Calculated properties

When RhIn in contact with Ga2AsP(001) is calculated with r²SCAN with HSE06 band edges (remark: this method failed its lab check), the electron barrier is 1.21 eV and the hole barrier is 0.60 eV. We ran r²SCAN+rVV10 with HSE06 band edges on YCo5(10-10)/CaPdF6(01-12) (remark: this method failed a lab check: a barrier's change between two metals on one substrate) and found that its electron barrier is 1.06 eV and its hole barrier is 3.38 eV. We ran r²SCAN+rVV10 with HSE06 band edges on monolayer WSi2N4/Pt(110) (remark: this method failed a lab check: a barrier's change between two contacts, against spectra) and found that its electron barrier is 1.048 eV and its hole barrier is 1.646 eV. When monolayer TiS3/Pt(110) is calculated with r²SCAN+rVV10 with HSE06 band edges (remark: the sheet didn't stay whole; this method failed a lab check: a barrier's change between two contacts, against spectra), the electron barrier is 0.245 eV and the hole barrier is 0.87 eV. When Ni3Si(100)/AlP(100) is calculated with r²SCAN+rVV10 with HSE06 band edges (remark: this method failed a lab check: a barrier's change between two metals on one substrate), the electron barrier is 1.27 eV and the hole barrier is 1.00 eV. We ran r²SCAN+rVV10 with HSE06 band edges on monolayer HfSe2/CoSi2(111) (remark: this method failed a lab check: a barrier's change between two contacts, against spectra) and found that its electron barrier is 0.288 eV and its hole barrier is 0.848 eV. When Re(10-10)/RbLaS2(10-14) is calculated with r²SCAN+rVV10 with HSE06 band edges (remark: this method failed a lab check: a barrier's change between two metals on one substrate), the electron barrier is 0.59 eV and the hole barrier is 2.84 eV. We ran r²SCAN with hybrid band edges on the 4H-SiC/BYO3 interface (remark: a learned potential made the glass; this method failed a lab check: barrier for electrons) and found that its electron barrier is 1.45 eV. When Pm-3n V3Si(100) on Fm-3m SrO(100) is calculated with r²SCAN+rVV10 with HSE06 band edges (remark: this method failed a lab check: a barrier's change between two metals on one substrate), the electron barrier is 1.22 eV and the hole barrier is 3.55 eV. When Ir on AlGaN2(000-1) is calculated with r²SCAN with HSE06 band edges (remark: this method failed its lab check), the electron barrier is 1.85 eV and the hole barrier is 2.33 eV. When HoHg(110)/Cu2O(110) is calculated with r²SCAN+rVV10 with HSE06 band edges (remark: this method failed a lab check: a barrier's change between two metals on one substrate; 4f levels left out), the electron barrier is 0.700 eV and the hole barrier is 1.25 eV. We ran r²SCAN+rVV10 with HSE06 band edges on HfTe3(001)/InN(11-20) (remark: this method failed a lab check: a barrier's change between two metals on one substrate) and found that its electron barrier is -0.43 eV and its hole barrier is 1.11 eV. When HfOs in contact with AlN(0001) is calculated with r²SCAN with HSE06 band edges (remark: this method failed its lab check), the electron barrier is 1.88 eV and the hole barrier is 3.73 eV. When Pt(111)/Sr4As2O(001) is calculated with r²SCAN+rVV10 with HSE06 band edges (remark: this method failed a lab check: a barrier's change between two metals on one substrate), the electron barrier is 0.603 eV and the hole barrier is 1.14 eV. We ran r²SCAN+rVV10 with HSE06 band edges on the Ce(111)–Sr-terminated SrZrO3(010) (orthorhombic perovskite structure) interface and found that its electron barrier is 0.72 eV. When Im-3m V(111) on Fm-3m Rb2PtCl6(111) is calculated with r²SCAN+rVV10 with HSE06 band edges (remark: this method failed a lab check: a barrier's change between two metals on one substrate), the electron barrier is 1.24 eV and the hole barrier is 1.77 eV.